Simulation summary

According to r2SCAN+rVV10, monoclinic TiS3 (001)/cubic TiCoSb (110) has a work of separation of 1.31 J/m², a shortest distance across of 2.17 Å and an interface dipole of 1.10 eV.
According to r2SCAN+rVV10, cubic CoSi (111)/orthorhombic Cu3Ge (100) has a work of separation of 3.01 J/m², a shortest distance across of 2.27 Å and a contact potential of 0.24 eV.